r2SCAN+rVV10 predicts that As<sub>3</sub>K<sub>2</sub>Mo<sub>3</sub> (space group P-6m2) has a Re ε<sub>r</sub> at 633 nm wavelength of 17 and an imaginary part of the relative permittivity at 633 nm of 8.9.
r²SCAN predicts that Pd2AlSn4 (space group R-3m) has a spectral width of the hyperbolic regime of 0.00 eV and an avg. Im ε<sub>inter</sub> for λ from 800 to 2500 nm of 53.
r²SCAN predicts that LaYSc2 (space group Amm2) has a number of electrons in occupied 5d states per La atom of 2.7, an occupied La 5d band center relative to the Fermi level of -1.03 eV, a number of electrons in occupied 4f states per La atom of 0.1, an occupied La 4f band center relative to the Fermi level of -0.49 eV, a number of electrons in occupied 4d states per Y atom of 2.1 and an occupied Y 4d band center relative to the Fermi level of -0.87 eV.
HISS gives Br<sub>2</sub>ClLa (space group Cmcm) a theoretical E<sub>gap</sub> of 5.13 eV.
r²SCAN gives GeIrTe (space group P2<sub>1</sub>/c) (remark: without LO-TO splitting) a maximum zone-center phonon frequency (no LO-TO splitting) of 293 1/cm.
r²SCAN predicts that Ag<sub>6</sub>Sr<sub>2</sub>Zn (space group P-3m1) has a V<sub>zz</sub> at the Sr nucleus of 0.16 ×10²¹ V/m², an EFG asymmetry parameter η at the Sr site of 0.00, an absolute value of eQV_zz/h at the strontium nucleus of 1.16 MHz, a highest zero-field quadrupole resonance frequency of the Sr nuclei of 0.193 MHz, a V<sub>zz</sub> at the Ag nucleus of -5.97 ×10²¹ V/m² and an EFG asymmetry parameter η at the Ag site of 0.95.
r2SCAN + spin-orbit coupling gives Ba6Rh2PBr3 (space group C2/m) a valence-band spin splitting of 0.00 meV, a k-linear spin-splitting coefficient of the valence band of 0.00 eV Å, a spin splitting of the conduction band of 0.00 meV and a spin-splitting coefficient α for conduction electrons of 0.00 eV Å.
r2SCAN+rVV10 predicts that Ba<sub>4</sub>I<sub>4</sub>Sn (space group C2/m) has an E above hull of 18 meV atom⁻¹, a cohesive energy of 3.67 eV/atom, a ρ of 4.45 g cm⁻³ and a formation energy with SOC of -1.638 eV/atom.
r²SCAN gives GaRu<sub>2</sub>Sc (space group Fm-3m) an ε<sub>2</sub>^inter(3 eV) of 7.4 and an ε<sub>2</sub>^inter(5 eV) of 13.
r2SCAN+rVV10 predicts that Cs<sub>2</sub>GeSe<sub>4</sub> (space group C2/m) has a specific heat at constant volume at 298 K of 0.257 J/(g K).
r²SCAN gives AgBiPt<sub>4</sub> (space group F-43m) a ρ of 16.7 g cm⁻³.
r²SCAN predicts that La2OSe2 (space group P21/c) has an E above hull of 0.0 meV atom⁻¹, a cohesive energy of 6.03 eV/atom and a ρ of 6.05 g cm⁻³.
r2SCAN+rVV10 predicts that C<sub>6</sub>H<sub>4</sub>FeN<sub>3</sub>O<sub>4</sub>S (space group P-1) has a band gap pressure coefficient of -90.5 meV/GPa, a theoretical change in band gap per unit volumetric strain of 1.06 eV, a theoretical slope of the minimum direct gap vs. ln(V/V<sub>0</sub>) of 1.13 eV, a logarithmic volume derivative of the magnetic moment of 0.79 and a bulk modulus of 11.8 GPa.
r2SCAN+D3(BJ) predicts that S<sub>2</sub>Ta<sub>2</sub>Te<sub>4</sub>W (space group Cm) (remark: doubtful: the cell and its end members may not have kept one structure) has an excess enthalpy over a mechanical mixture of C2/m Ta<sub>2</sub>WTe<sub>6</sub> and C2/m Ta<sub>2</sub>WS<sub>6</sub> of 12.57 meV atom⁻¹.
r²SCAN predicts that Sc4Ag3Au2 (space group P-3m1) (remark: metallic, and in good metals electrons carry most of the heat) has a bulk/shear modulus ratio of 4.62, a longitudinal elastic wave velocity (v<sub>l</sub>) of 3.76 km s⁻¹, a S-wave velocity V<sub>S</sub> of 1.54 km s⁻¹, an average sound velocity of 1.74 km s⁻¹, a Debye temperature T<sub>D</sub> of 193 K and a minimal lattice thermal conductivity (k<sub>min</sub>) of 0.53 W/(m·K).
HSE06+D3 predicts that HfS<sub>8</sub>SnTi<sub>2</sub> (space group P3m1) (under 2 GPa) has a relative volume change of -6.489 %.
r2SCAN + spin-orbit coupling predicts that 3R-Ta2CS2 (space group R-3m) (remark: The undoped crystal's own electrons and holes change the coefficient by 10 μV/K or more up to 10²¹ per cm³ at 300 K, up to 10²¹ at 600 K and up to 10²¹ at 900 K, and the second set's often at heavier doping and lower temperature too. Those values, of which some even have their sign reversed, hang on the overlap, and on giving electrons and holes the same relaxation time. r2SCAN can close a real gap) has an undoped electrical conductivity over relaxation time along the a axis at 300 K of 490 ×10¹⁸ per Ω m s, an undoped electrical conductivity over relaxation time along the a axis at 600 K of 480 ×10¹⁸ per Ω m s, an undoped electrical conductivity over relaxation time along the a axis at 900 K of 480 ×10¹⁸ per Ω m s, an intrinsic σ/τ along c at 300 K of 49 ×10¹⁸ per Ω m s, an intrinsic σ/τ along c at 600 K of 49 ×10¹⁸ per Ω m s and an intrinsic σ/τ along c at 900 K of 50 ×10¹⁸ per Ω m s.
r2SCAN+rVV10 gives C<sub>4</sub>H<sub>12</sub>Cu<sub>2</sub>F<sub>4</sub>N<sub>2</sub>O<sub>4</sub> (space group C2/c) an elastic modulus c<sub>46</sub> of 2.0 GPa.
r²SCAN gives Ag<sub>2</sub>CuS<sub>4</sub>Sn (space group I-4) an ε<sub>2</sub>^inter(0.5 eV) of 17, an ε<sub>2</sub>^inter(0.75 eV) of 7.3, an ε<sub>2</sub>^inter(1 eV) of 3.0, an ε<sub>2</sub>^inter(1.25 eV) of 1.3, an ε<sub>2</sub>^inter(1.5 eV) of 0.86 and an ε<sub>2</sub>^inter(2 eV) of 1.1.
r²SCAN predicts that Zn2SiSe4 (space group I-42m) has a formation enthalpy of -0.70 eV/atom.
r2SCAN shifted to the HSE06 gap gives CaCu<sub>2</sub>O<sub>4</sub>Sr (space group Amm2) a theoretical offset of the absorption onset above the band gap of 0.10 eV, a lowest photon energy with direct absorption coefficient α<sub>dir</sub> ≥ 10 μm⁻¹ of 3.49 eV, an optical absorption coefficient for vertical transitions at a wavelength of 589 nm of 0.00 per μm and a photovoltaic efficiency limit of a 0.5 μm film from direct optical transitions of 1.7 %.
r2SCAN+U+rVV10 gives Br<sub>6</sub>CrTi (space group P-31c) a K<sub>0</sub> of 18 GPa.
r²SCAN gives Er3CuAl3Si2 (space group No. 189) a mean atomic volume of 18.5 Å³/atom.
r2SCAN + spin-orbit coupling gives AgCd<sub>2</sub>GaTe<sub>4</sub> (space group I-42m) (remark: The undoped crystal's own electrons and holes change the coefficient by 10 μV/K or more up to 10¹⁸ per cm³ at 900 K, and the second set's often at heavier doping and lower temperature too. Those values hang on the gap, and on giving electrons and holes the same relaxation time. r2SCAN usually makes a gap too narrow. HSE06 gives these bands a gap of 1.18 eV) a Seebeck coefficient along a at zero doping and T = 600 K of -473 uV/K, a Seebeck coefficient along a at zero doping and T = 900 K of -309 uV/K, a Seebeck coefficient S<sub>c</sub> of the undoped material at 600 K of -456 uV/K and a Seebeck coefficient S<sub>c</sub> of the undoped material at 900 K of -297 uV/K.
r2SCAN+U predicts that AlMoO<sub>3</sub> (space group P2<sub>1</sub>/m) has a b-axis hole effective mass of 2.1 m_e and a m<sub>h</sub>* (∥ a) of 6.1 m_e.
PET-OMAD-S+D3(BJ) (machine-learned potential) predicts that Br at the Te position (Br<sub>Te</sub>) (site 2 of 4) in Ga<sub>7</sub>InS<sub>4</sub>Te<sub>4</sub> (space group P3m1) (substitution level 1/12) has a substitution energy E<sub>sub</sub> of -0.31 eV.
r²SCAN predicts that Ca<sub>3</sub>MoN<sub>4</sub> (space group Pmn2<sub>1</sub>) has an elastic modulus c<sub>11</sub> of 145 GPa, an elastic modulus c<sub>12</sub> of 102 GPa, an elastic modulus c<sub>13</sub> of 68.6 GPa, an elastic modulus c<sub>22</sub> of 148 GPa, an elastic modulus c<sub>23</sub> of 66.2 GPa and an elastic modulus c<sub>33</sub> of 86.5 GPa.
r2SCAN+U predicts that FeNi<sub>2</sub>O<sub>6</sub>Sb (space group R3) has an effective mass of conduction electrons within the a–b plane of 12 m_e.
PBEsol gives CoFe<sub>3</sub>Pt<sub>2</sub> (space group P4/mmm) a minimum optical phonon frequency ω<sub>min</sub> at the Γ point (imaginary modes negative) of 68.29 1/cm.
r2SCAN+rVV10 with HSE06 band edges gives a Si-site vacancy (V<sub>Si</sub>) in InSe<sub>3</sub>Si (space group P-31m) (remark: further charges may be stable) an E(+2/+1) - E<sub>VBM</sub> of 0.54 eV, an E<sub>CBM</sub> - E(+2/+1) of 1.10 eV, an E(+1/0) - E<sub>VBM</sub> of 0.87 eV, an E<sub>CBM</sub> - E(+1/0) of 0.77 eV, an E(0/-2) - E<sub>VBM</sub> of 1.15 eV and an E<sub>CBM</sub> - E(0/-2) of 0.49 eV.
r²SCAN gives B<sub>5</sub>Li<sub>3</sub>O<sub>10</sub>Sn (space group P-1) a K<sub>0</sub> of 32 GPa.
r2SCAN with HSE06 band edges predicts that an Au-on-Y antisite (Au<sub>Y</sub>) in Au<sub>3</sub>Sb<sub>4</sub>Y<sub>3</sub> (space group I-43d) (remark: further charges may be stable) has an E(0/-1) - E<sub>VBM</sub> of 0.13 eV, an E<sub>CBM</sub> - E(0/-1) of 0.84 eV, an E(-1/-2) - E<sub>VBM</sub> of 0.15 eV and an E<sub>CBM</sub> - E(-1/-2) of 0.82 eV.